Ca<sub>2</sub>Al<sub>2</sub>In (Immm) | HSE06 | average DOS within approximately ±0.2 eV of the Fermi level 0.525 states/eV per atom
ZrNiIrAl (F-43m) | r²SCAN | B/G 2.88 | speed of longitudinal sound waves 5.27 km s⁻¹ | shear wave velocity 2.57 km s⁻¹ | average sound velocity 2.89 km s⁻¹ | Debye temperature θ<sub>D</sub> 347 K | κ<sub>ph</sub>,min 0.95 W/(m K)